According to r2SCAN, Rb3Au2Br (Cmmm) has a cell volume of 468.7 Å³, a number of formula units Z of 2 and a volume per atom of 39.06 Å³. According to r²SCAN+rVV10, OsI2Cl8 (C2/m) has a cell volume (22 atoms) of 645.7 Å³ and a volume per atom of 29.35 Å³. At the PET-MAD-S 1.6 (machine-learned potential) level, Sn2Sb2SeTe4 (Cm) shows a cell volume of 598.6 Å³ and a number of formula units Z of 2. According to PBE, body-centered cubic ruthenium has a cell volume (2 atoms) of 28.46 Å³. At the PBEsol level, MgLa2FeO6 (R-3) shows a cell volume (hexagonal axes, Z = 3) of 338.5 Å³. At the PBEsol level, MgPdGa (I4mm) shows a cell volume (Z = 2) of 94.65 Å³ and a volume per atom of 15.78 Å³. According to r2SCAN, Sc2AsSb (P4/mmm) has a cell volume of 92.55 Å³ and a number of formula units Z of 1. According to r2SCAN, Si (silicon) has a cell volume (8 atoms) of 161.0 Å³ and a volume per atom of 20.12 Å³. According to r2SCAN, Co2Rh2Ga3Al (Pn-3m) has a cell volume (16 atoms) of 203.4 Å³. At the PET-OMat-S (machine-learned potential) level, YbPd2 (Fd-3m) shows a cell volume of 445.0 Å³ and a number of formula units Z of 8. At the PBEsol level, AgLa2 (P4/mmm) shows a cell volume of 173.1 Å³ and a number of atoms in the cell of 6. According to HSE06, Be2Sn2P3Bi (C2) has a cell volume of 351.4 Å³ and a number of atoms in the cell of 16. At the r2SCAN level, Ga7AlO12 (P-1) shows a cell volume of 413.6 Å³ and a number of formula units Z of 2. At the HSE06 level, Zr5TiSn2 (I4/mmm) shows a cell volume of 343.9 Å³ and a number of atoms in the cell of 16. At the r2SCAN level, Ni2RuAl3 (P4/mmm) shows a cell volume of 73.80 Å³ and a number of formula units Z of 1. According to r2SCAN, high-temperature monoclinic bismuth phosphate has a cell volume (12 atoms) of 163.0 Å³. At the PBEsol level, Sr2HfTiO6 (P4/mmm) shows a cell volume of 128.9 Å³ and a number of formula units Z of 1. According to PBEsol+D3(BJ)-ATM+SOC, CsAgPo (P4/nmm) has a cell volume of 204.1 Å³ and a number of formula units Z of 2. At the PBEsol level, Nb3Mn (P4/nmm) (remark: not the ground state) shows a cell volume (Z = 2) of 126.4 Å³. At the r2SCAN level, Cu2InGaW4O16 (C2) shows a cell volume of 536.5 Å³, a number of formula units Z of 2 and a volume per atom of 11.18 Å³. According to rVV10, Te5S (P1) has a cell volume of 201.2 Å³ and a number of formula units Z of 1. At the PBEsol level, LiSnP (R-3m) shows a cell volume (hexagonal axes) of 363.3 Å³ and a number of formula units Z of 6. At the SCAN+rVV10 level, La3Li3Sb4 (I-43d) shows a cell volume of 995.8 Å³ and a number of formula units Z of 4. According to r²SCAN+rVV10, AgZn2GaSe4 (I-42m) has a cell volume of 375.4 Å³ and a number of atoms in the cell of 16. At the PBE level, Zn8La4C4AsP3 (I4mm) shows a cell volume of 750.2 Å³, a number of formula units Z of 2 and a volume per atom of 18.75 Å³. At the LDA level, Pb2Zn3S2Te3 (R3m) shows a cell volume (hexagonal axes, 30 atoms) of 887.0 Å³. According to r2SCAN, Cs4BiNbBr4Cl8 (C2/m) has a cell volume of 1258 Å³, a number of atoms in the cell of 36 and a volume per atom of 34.96 Å³. According to AM05, La3YN4 (Pm-3m) has a cell volume (8 atoms) of 137.4 Å³. According to MS-PBEl, Sc2SeS (R3m) has a cell volume (hexagonal axes) of 232.4 Å³ and a number of formula units Z of 3. According to rVV10, PbSiCSn (R3m) has a cell volume (hexagonal axes) of 248.7 Å³ and a number of atoms in the cell of 12. At the r2SCAN level, La3Ni2Sn7 (Cmmm) shows a cell volume of 594.7 Å³ and a number of atoms in the cell of 24. At the r2SCAN level, Sn2Zn3Se2Te3 (C2/m) shows a cell volume of 503.2 Å³, a number of formula units Z of 2 and a volume per atom of 25.16 Å³.